Q: What does r2SCAN give for tetragonal lithium yttrium sulfide (LiY4S5) (space group I4/m)?
A: The nearest-neighbour Li–S distance is 2.69 Å and the nearest-neighbour Y–S distance is 2.73 Å.

Task: estimate the HISS result for tetragonal ZrTi5Sn2 intermetallic (space group I4/mmm).
Answer: theoretical band-gap energy 0.00 eV

Task: estimate the r²SCAN+D3(BJ) result for monoclinic C6Cl2N4S2 (space group P2_1/c) (at 2 GPa).
Answer: theoretical min. direct gap 1.250 eV

Q: What does r2SCAN give for orthorhombic Ba2Ni3Ga5 intermetallic (space group Ibam)?
A: The Bader partial charge averaged over Ba sites is 1.20 e, the Bader partial charge averaged over Ni sites is -0.52 e and the Bader partial charge averaged over Ga sites is -0.17 e.

Task: estimate the AMSET without the carriers' screening of phonons (r²SCAN's bands fitted to HSE06's, with spin-orbit coupling) result for rhombohedral magnesium indium nitride (MgIn2N2) (space group R-3m).
Answer: AMSET hole drift mobility at T = 300 K 90 cm² V⁻¹ s⁻¹, peak thermoelectric power factor (PF) for holes calculated with AMSET at 300 K 23.1 μW/(cm K²), AMSET-predicted Seebeck coefficient α at nh = 10¹⁹ cm⁻³ and T = 300 K 387 uV/K, figure of merit zT at 300 K and optimal hole doping, using an assumed value of κl 0.62, second-best-axis μp at 300 K computed with AMSET 12 cm² V⁻¹ s⁻¹ and polar optical phonon scattering rate of holes in the pure crystal at 300 K 22.2 per ps

Task: estimate the r2SCAN result for cubic copper cobalt tin sulfide (Cu6CoSnS8) (space group F-43m).
Answer: theoretical band-gap energy 0.00 eV

Task: estimate the r²SCAN+rVV10 result for triclinic C19H15NO2S (space group P-1).
Answer: 2p-projected electron count per N site in the occupied bands 3.0, occupied N 2p band centre relative to the VBM -5.96 eV, 3p-projected electron count per S site in the occupied bands 1.3 and occupied S 3p band centre relative to the VBM -8.29 eV

Task: estimate the r²SCAN+U+rVV10 result for triclinic lithium manganese chloride (LiMnCl4) (space group P-1).
Answer: distance to the convex hull 0.0 meV per atom and mass per unit volume 2.65 g/cm3

Q: What does r2SCAN give for Ce2Hf2O5S2 (space group I4/mmm)?
A: The net spin moment is 0.18 μB per atom.

Q: What does LDA give for NaBa2Cu3S5 (space group C2/m)?
A: The formation energy from the elements is -1.11 eV per atom.

Q: What does HSE06 give for hexagonal Al3PAs2 (space group P6_3mc) (on the lattice of Ga3PAs2)?
A: The theoretical band-gap energy is 2.35 eV.

Task: estimate the r²SCAN+DMFT at 600 K result for trigonal ScMo2B3O9 (space group P-3c1) (double counting: following, bands: r2scan, kelvin: 600).
Answer: minimum of the magnetic-ion character at the VBM and at the CBM (DMFT, 0 if gapless or if the gap is set by a wide band) 80 %